Simulation summary

- C4H14F2N2O10P2U2 (P-1): r2SCAN+rVV10 45 component of the elastic stiffness tensor in Voigt notation 3.9 GPa, 46 component of the elastic stiffness tensor in Voigt notation -0.3 GPa, 56 component of the elastic stiffness tensor in Voigt notation 0.0 GPa
- tetragonal HfBa2Se4 (I4/mmm): r2SCAN+rVV10 11 component of the elastic stiffness tensor in Voigt notation 114 GPa, 12 component of the elastic stiffness tensor in Voigt notation 23.4 GPa, 13 component of the elastic stiffness tensor in Voigt notation 27.7 GPa, 33 component of the elastic stiffness tensor in Voigt notation 104 GPa, 44 component of the elastic stiffness tensor in Voigt notation 19.1 GPa, 66 component of the elastic stiffness tensor in Voigt notation 23.3 GPa
- La4Os6O19 (I23): r2SCAN meta-GGA 11 component of the elastic stiffness tensor in Voigt notation 303 GPa, 12 component of the elastic stiffness tensor in Voigt notation 64.0 GPa, 44 component of the elastic stiffness tensor in Voigt notation 43.2 GPa
- cubic GaPtZrMg (F-43m): r2SCAN meta-GGA 11 component of the elastic stiffness tensor in Voigt notation 144 GPa, 12 component of the elastic stiffness tensor in Voigt notation 117 GPa, 44 component of the elastic stiffness tensor in Voigt notation 58.9 GPa
- CaIrSi3 (I4mm): r2SCAN meta-GGA 11 component of the elastic stiffness tensor in Voigt notation 154 GPa, 12 component of the elastic stiffness tensor in Voigt notation 89.5 GPa, 13 component of the elastic stiffness tensor in Voigt notation 95.5 GPa, 33 component of the elastic stiffness tensor in Voigt notation 215 GPa, 44 component of the elastic stiffness tensor in Voigt notation 55.5 GPa, 66 component of the elastic stiffness tensor in Voigt notation 49.7 GPa
- tetragonal CuPd2Mn (I4/mmm): r2SCAN meta-GGA 11 component of the elastic stiffness tensor in Voigt notation 215 GPa, 12 component of the elastic stiffness tensor in Voigt notation 98.6 GPa, 13 component of the elastic stiffness tensor in Voigt notation 147 GPa, 33 component of the elastic stiffness tensor in Voigt notation 176 GPa, 44 component of the elastic stiffness tensor in Voigt notation 93.6 GPa, 66 component of the elastic stiffness tensor in Voigt notation 59.9 GPa
- monoclinic AgIrMg4 (C2/m): r2SCAN meta-GGA 46 component of the elastic stiffness tensor in Voigt notation -1.9 GPa
- orthorhombic Y3GeN (Cmcm): r2SCAN meta-GGA 44 component of the elastic stiffness tensor in Voigt notation 63.0 GPa, 55 component of the elastic stiffness tensor in Voigt notation 67.4 GPa, 66 component of the elastic stiffness tensor in Voigt notation 71.4 GPa
- tetragonal GaCuSiSe4 (I-4): r2SCAN meta-GGA 11 component of the elastic stiffness tensor in Voigt notation 69.4 GPa, 12 component of the elastic stiffness tensor in Voigt notation 23.2 GPa, 13 component of the elastic stiffness tensor in Voigt notation 38.8 GPa, 33 component of the elastic stiffness tensor in Voigt notation 70.5 GPa, 44 component of the elastic stiffness tensor in Voigt notation 40.5 GPa, 66 component of the elastic stiffness tensor in Voigt notation 30.6 GPa
- orthorhombic Cu6La2Sr2Ba2O13 (Fmm2): r2SCAN meta-GGA 44 component of the elastic stiffness tensor in Voigt notation 38.3 GPa, 55 component of the elastic stiffness tensor in Voigt notation 26.4 GPa, 66 component of the elastic stiffness tensor in Voigt notation 71.5 GPa
- orthorhombic CuNiSr2Ge4 (Amm2): r2SCAN meta-GGA 11 component of the elastic stiffness tensor in Voigt notation 133 GPa, 12 component of the elastic stiffness tensor in Voigt notation 39.1 GPa, 13 component of the elastic stiffness tensor in Voigt notation 59.9 GPa, 22 component of the elastic stiffness tensor in Voigt notation 97.9 GPa, 23 component of the elastic stiffness tensor in Voigt notation 48.9 GPa, 33 component of the elastic stiffness tensor in Voigt notation 133 GPa
- Bi3ScO6 (P21/c): r2SCAN meta-GGA 11 component of the elastic stiffness tensor in Voigt notation 203 GPa, 12 component of the elastic stiffness tensor in Voigt notation 93.1 GPa, 13 component of the elastic stiffness tensor in Voigt notation 96.2 GPa, 22 component of the elastic stiffness tensor in Voigt notation 215 GPa, 23 component of the elastic stiffness tensor in Voigt notation 85.4 GPa, 33 component of the elastic stiffness tensor in Voigt notation 184 GPa
- triclinic C20H22N2NiO10S2 (P-1): r2SCAN+rVV10 45 component of the elastic stiffness tensor in Voigt notation -12.8 GPa, 46 component of the elastic stiffness tensor in Voigt notation -1.9 GPa, 56 component of the elastic stiffness tensor in Voigt notation 0.0 GPa
- orthorhombic Zn5Mg5Ba2 (Pmmm): r2SCAN meta-GGA 11 component of the elastic stiffness tensor in Voigt notation 70.7 GPa, 12 component of the elastic stiffness tensor in Voigt notation 26.7 GPa, 13 component of the elastic stiffness tensor in Voigt notation 30.6 GPa, 22 component of the elastic stiffness tensor in Voigt notation 57.0 GPa, 23 component of the elastic stiffness tensor in Voigt notation 24.1 GPa, 33 component of the elastic stiffness tensor in Voigt notation 54.6 GPa
- monoclinic tantalum(IV) telluride (C2/m): r2SCAN+rVV10 11 component of the elastic stiffness tensor in Voigt notation 82.3 GPa, 12 component of the elastic stiffness tensor in Voigt notation 23.7 GPa, 13 component of the elastic stiffness tensor in Voigt notation 21.5 GPa, 22 component of the elastic stiffness tensor in Voigt notation 144 GPa, 23 component of the elastic stiffness tensor in Voigt notation 8.7 GPa, 33 component of the elastic stiffness tensor in Voigt notation 34.0 GPa
- La6MgSn (P4/mmm): r2SCAN meta-GGA 11 component of the elastic stiffness tensor in Voigt notation 53.6 GPa, 12 component of the elastic stiffness tensor in Voigt notation 24.8 GPa, 13 component of the elastic stiffness tensor in Voigt notation 25.7 GPa, 33 component of the elastic stiffness tensor in Voigt notation 49.9 GPa, 44 component of the elastic stiffness tensor in Voigt notation 21.4 GPa, 66 component of the elastic stiffness tensor in Voigt notation 23.6 GPa
- orthorhombic PtRhNiMn (Pmmm): r2SCAN meta-GGA 11 component of the elastic stiffness tensor in Voigt notation 271 GPa, 12 component of the elastic stiffness tensor in Voigt notation 171 GPa, 13 component of the elastic stiffness tensor in Voigt notation 161 GPa, 22 component of the elastic stiffness tensor in Voigt notation 282 GPa, 23 component of the elastic stiffness tensor in Voigt notation 142 GPa, 33 component of the elastic stiffness tensor in Voigt notation 308 GPa
- C10H10ClNO3 (P21): r2SCAN+rVV10 46 component of the elastic stiffness tensor in Voigt notation 0.7 GPa
- hexagonal Sn6Mn6Hf (P6/mmm): r2SCAN meta-GGA 11 component of the elastic stiffness tensor in Voigt notation 130 GPa, 12 component of the elastic stiffness tensor in Voigt notation 30.8 GPa, 13 component of the elastic stiffness tensor in Voigt notation 28.0 GPa, 33 component of the elastic stiffness tensor in Voigt notation 163 GPa, 44 component of the elastic stiffness tensor in Voigt notation 47.7 GPa
- triclinic Ti2AgTe4 (P-1): r2SCAN+rVV10 45 component of the elastic stiffness tensor in Voigt notation -1.8 GPa, 46 component of the elastic stiffness tensor in Voigt notation 0.2 GPa, 56 component of the elastic stiffness tensor in Voigt notation 4.1 GPa
- Rh2FeSi (I4/mmm): r2SCAN meta-GGA 11 component of the elastic stiffness tensor in Voigt notation 292 GPa, 12 component of the elastic stiffness tensor in Voigt notation 239 GPa, 13 component of the elastic stiffness tensor in Voigt notation 188 GPa, 33 component of the elastic stiffness tensor in Voigt notation 337 GPa, 44 component of the elastic stiffness tensor in Voigt notation 97.5 GPa, 66 component of the elastic stiffness tensor in Voigt notation 156 GPa
- monoclinic PtSrBa (C2/m): r2SCAN+rVV10 11 component of the elastic stiffness tensor in Voigt notation 23.3 GPa, 12 component of the elastic stiffness tensor in Voigt notation 14.0 GPa, 13 component of the elastic stiffness tensor in Voigt notation 13.0 GPa, 22 component of the elastic stiffness tensor in Voigt notation 39.6 GPa, 23 component of the elastic stiffness tensor in Voigt notation 9.2 GPa, 33 component of the elastic stiffness tensor in Voigt notation 35.1 GPa
- cubic CrCu13Si3S16 (P-43n): r2SCAN meta-GGA 11 component of the elastic stiffness tensor in Voigt notation 123 GPa, 12 component of the elastic stiffness tensor in Voigt notation 73.8 GPa, 44 component of the elastic stiffness tensor in Voigt notation 48.7 GPa
- orthorhombic HfAg2BaSe4 (I222): r2SCAN+rVV10 11 component of the elastic stiffness tensor in Voigt notation 72.3 GPa, 12 component of the elastic stiffness tensor in Voigt notation 33.3 GPa, 13 component of the elastic stiffness tensor in Voigt notation 27.6 GPa, 22 component of the elastic stiffness tensor in Voigt notation 47.4 GPa, 23 component of the elastic stiffness tensor in Voigt notation 23.7 GPa, 33 component of the elastic stiffness tensor in Voigt notation 52.7 GPa